Calculated properties

BaSe2S (P21) by r2SCAN+rVV10 -> bulk modulus 39 GPa
ScCo3Si7 (R-3c) by DFT-r2SCAN -> bulk modulus 174 GPa